Computed values

| Crystal | Space group | Case | Method | Remark | Mean atomic volume [Å3/atom] |
|---|---|---|---|---|---|
| NpAl<sub>3</sub> | Pm-3m, cubic | +3% uniaxial strain along [110] | r2SCAN meta-GGA | not the ground state | 19.6 |
| LiBe<sub>4</sub>In<sub>4</sub>Al<sub>5</sub>Si<sub>6</sub>N<sub>20</sub> | Pc, monoclinic | - | HSE06 hybrid DFT | - | 10.2 |
| CaNi3ZnAl | P2/m | -1.5% uniaxial strain along [100] | DFT-LDA | - | 13.9 |
| Zr<sub>6</sub>Sn<sub>2</sub>P | P-62m, hexagonal | - | r2SCAN meta-GGA | - | 21.5 |
| La<sub>4</sub>GeN<sub>3</sub> | P2<sub>1</sub>/m, monoclinic | - | r2SCAN meta-GGA | - | 21.2 |
| ScAgCu<sub>2</sub>F<sub>8</sub> | I-4, tetragonal | - | r2SCAN+D3(BJ)-ATM | - | 12.1 |
| Li<sub>3</sub>AuHg<sub>2</sub>In<sub>3</sub> | P-62m, hexagonal | - | r2SCAN meta-GGA | - | 20.3 |
| Ir<sub>3</sub>PtSn<sub>4</sub> | R3, rhombohedral | - | r2SCAN meta-GGA | - | 17.9 |
| BeZn<sub>3</sub>Se<sub>4</sub> | Pm, monoclinic | +1.6% biaxial strain in the (010) plane | SevenNet-l3i5 (machine-learned potential) | - | 22.6 |
| ordered Fr<sub>2</sub>KI<sub>0.5</sub>Cl<sub>2.5</sub> | P-3m1, trigonal | at 6 GPa | DFT (PBEsol) | - | 32.1 |
| MgZnO2 | P4/nmm | - | r2SCAN meta-GGA | - | 9.5 |
| Ba<sub>2</sub>NiSb<sub>2</sub> | Ibam, orthorhombic | - | r2SCAN+rVV10 | - | 33.5 |
| MgMnScO<sub>4</sub> | Cm, monoclinic | - | r2SCAN+U | - | 11.3 |
| Ga<sub>6</sub>N<sub>2</sub>P<sub>2</sub>BiSb | P1, triclinic | - | HSE06 hybrid DFT | - | 19.4 |
| Sn4BiSb2 | R-3m | - | r2SCAN+rVV10 | - | 29.6 |
| SrCaTaN3 | Cc | - | r2SCANh | - | 17.5 |